Simulation summary

We ran r²SCAN with HSE06 band edges on the point defect N_O in pseudowollastonite-type barium metagermanate (site 8f at 0.11 0.31 0.75) (remark: further charges may be stable) and found that its emission linewidth at 300 K for electron capture by the 0 charge state is 0.67 eV. When Na2GeTeS4 [No. 82] is calculated with r²SCAN, the formation energy per atom is -0.70 eV/atom. We ran r²SCAN on TiMnN2 [No. 141] and found that its colour parameter L* is 66, its a* coordinate in CIELAB color space is 12, its b* coordinate in CIELAB colour space is 11 and its CIE 1976 a,b chroma is 17. When the point defect N_O in Bi2GeO5 [No. 36] (site 4a at 0 0.42 0.77) is calculated with r²SCAN with HSE06 band edges, the number of unpaired electrons (q = +1) is 0.00, the number of unpaired electrons (q = 0) is 1 and the number of unpaired electrons (q = -1) is 0.00. We ran HSEsol on ordered ZnSe0.6Te0.4 [No. 12] (on the lattice of Sn5Se3Te2) and found that its computed band gap Eg is 1.19 eV. We ran r²SCAN on Rh2Y6Ge [No. 71] and found that its resistivity–mean free path product along the worst axis is 57.0 ×10⁻¹⁶ Ω m². We ran r²SCAN+U shifted to the HSE06 gap on MnAg2F6 [No. 12] and found that its direct absorption onset at α = 1 μm⁻¹ is 2.99 eV, its computed absorption onset relative to the band gap is 0.20 eV, its direct absorption onset at α = 10 μm⁻¹ is 3.11 eV, its optical absorption coefficient for vertical transitions at a wavelength of 589 nm is 0.00 per μm and its maximum theoretical PV efficiency for a 0.5-micrometer-thick absorber (direct absorption only) is 4.5 %. We ran r²SCAN on CoHf3C [No. 63] and found that its Fermi-level density of states g(EF) in the presence of SOC is 0.53 per eV per atom and its cohesion energy calculated with SO coupling is 6.63 eV/atom. We ran PBEsol+DMFT on Ru2MgB2 [No. 127] and found that its max. long-lived d moment (PM state) is 0.105 μ_B, its maximum equal-time d-shell moment is 1.450 μ_B and its quasiparticle mass enhancement is 1.148. We ran HSE06 on the (V_Zn + Li_Zn) complex in InGaZnO4 (indium gallium zinc oxide) [No. 10] (an ordered alloy) (remark: the host may rearrange around Li_Zn–v_Zn(0); shallow levels aren't counted) and found that its upper limit of the stable charge-state range is 0 e. We ran HSE06 on the (100) surface of LaGaOSe2 [Pca21] (ending in half a plane of La2Se2 over Se, from the bulk band edges) and found that its E_vac − E_CBM is 2.62 eV. When ScPd2Au [Pmmn] is calculated with r²SCAN, the ε″ (interband, 0.5 eV) is 54, the ε″ (interband, 0.75 eV) is 31, the ε″ (interband, 1 eV) is 22, the ε″ (interband, 1.25 eV) is 16, the ε″ (interband, 1.5 eV) is 16 and the ε″ (interband, 2 eV) is 16. When C10H18O10Sr [No. 2] is calculated with r²SCAN+rVV10, the hole density-of-states effective mass is 8.4 mₑ, the hole effective density of states (Nv) at 300 K is 6.1e+20 cm⁻³ and the energy separation between the two highest valence bands is 0.12 eV. We ran derived from HSE06, and from the study of self-trapping (r²SCAN, with the carrier's self-interaction removed), with any spin-orbit correction on TiAlTlGeO6 [No. 5] and found that its computed bandgap with any SOC correction, minus the depth of the electron polaron level is 2.94 eV. When ThMn12-type titanium dodecaberyllide is calculated with r²SCAN, the average QTAIM charge of Ti is 1.30 e and the average QTAIM charge of Be is 0.93 e. When holes in Cu3PS4 [I-42m] is calculated with r²SCAN + SOC (remark: The undoped crystal's own electrons and holes change the coefficient by 10 μV/K or more up to 10¹⁸ per cm³ at 900 K, and the second set's often at heavier doping and lower temperature too. Those values hang on the gap, and on giving electrons and holes the same relaxation time. r2SCAN usually makes a gap too narrow. HSE06 gives these bands a gap of 2.11 eV), the absolute Seebeck coefficient S(T = 900 K) at doping level N = 1e+18 cm⁻³ is 763 μV/K, the absolute Seebeck coefficient S(T = 900 K) at doping level N = 1e+19 cm⁻³ is 626 μV/K, the absolute Seebeck coefficient S(T = 900 K) at doping level N = 1e+20 cm⁻³ is 428 μV/K and the absolute Seebeck coefficient S(T = 900 K) at doping level N = 1e+21 cm⁻³ is 232 μV/K.